formula & space group & theory & result \\
\hline
AgLa & Cmcm & DFT-r2SCAN & cell volume (Z = 4) 229.9 Å³; volume per atom 28.74 Å³ \\
AlCu6Co & P4/mmm & EAM (force field) & cell volume 99.01 Å³; number of formula units Z 1 \\
Zr5ScMg6N12 & P2/c & DFT-r2SCAN & cell volume (Z = 2) 545.8 Å³ \\
Rb2Pt3O4 & Fmmm & DFT-HSE06 & cell volume 675.4 Å³; number of formula units Z 4 \\
SrB6 (strontium boride) & Pm-3m & DFT (LDA) & cell volume (Z = 1) 70.96 Å³ \\
Cu7Ir & Fm-3m & DFT-r2SCAN & cell volume 381.1 Å³; number of atoms in the cell 32 \\
Sc2IrSn & P4/mmm & SevenNet-0 (machine-learned potential) & cell volume 81.13 Å³; number of formula units Z 1 \\
NbV2W9 & Immm & DFT-PBEsol & cell volume (24 atoms) 368.5 Å³ \\